Simulation summary

Mg$_{2}$P$_{2}$O$_{7}$·2H$_{2}$O (space group C2, No. 5)
functional: r²SCAN
conventional cell volume: 309.7 Å³
number of formula units Z: 2
volume per atom: 9.110 Å³

MnNiO$_{6}$Tl$_{2}$ (space group Ibca, No. 73)
functional: r2SCAN+U
conventional cell volume: 977.6 Å³
number of atoms in the cell: 80
volume per atom: 12.22 Å³

AgMg$_{4}$Ni$_{3}$ (space group Cmmm, No. 65)
functional: PBEsol
conventional cell volume: 234.4 Å³
number of atoms in the cell: 16

F$_{2}$HIn (space group P6$_{3}$/mmc, No. 194)
functional: PBEsol
conventional cell volume: 148.7 Å³
number of formula units Z: 2

Au2SiSb (space group R-3m)
functional: r²SCAN
conventional cell volume (hexagonal axes): 241.9 Å³
number of atoms in the cell: 12

NbO$_{4}$Sc (space group P$\bar{4}$m2, No. 115)
functional: SevenNet-0 (machine-learned potential)
conventional cell volume (6 atoms): 64.42 Å³

CSSc$_{2}$ (space group R3m, No. 160)
functional: PET-MAD-S 1.6 (machine-learned potential)
conventional cell volume (hexagonal axes, 12 atoms): 240.4 Å³

GeHfO$_{8}$Sn$_{2}$ (space group Cmm2, No. 35)
functional: r²SCAN
conventional cell volume: 276.0 Å³
number of atoms in the cell: 24
volume per atom: 11.50 Å³

Al$_{2}$Mg$_{2}$O$_{5}$ (space group P$\bar{1}$, No. 2)
functional: r²SCAN
conventional cell volume: 337.0 Å³
number of atoms in the cell: 36

Ge$_{2}$MoRuSi$_{2}$ (space group Amm2, No. 38)
functional: MACE-MPA-0 (machine-learned potential)
conventional cell volume: 168.3 Å³
number of formula units Z: 2

Ga$_{5}$Ti$_{2}$ (space group P4/mbm, No. 127)
functional: r²SCAN
conventional cell volume (14 atoms): 230.3 Å³
volume per atom: 16.45 Å³

Ag$_{6}$GeIn (space group Fmmm, No. 69)
functional: PBEsol
conventional cell volume (32 atoms): 556.8 Å³
volume per atom: 17.40 Å³

Th3Mn (space group Cmcm)
functional: r²SCAN
conventional cell volume (16 atoms): 457.3 Å³
volume per atom: 28.58 Å³

H$_{4}$KPd$_{2}$Sr (space group P4/mmm, No. 123)
functional: r²SCAN
conventional cell volume (8 atoms): 112.3 Å³

delta-MoN (space group P63mc)
functional: optB88-vdW
conventional cell volume (Z = 8): 162.7 Å³
volume per atom: 10.17 Å³

cubic Bi$_{2}$Pt
functional: PBE
conventional cell volume (12 atoms): 318.9 Å³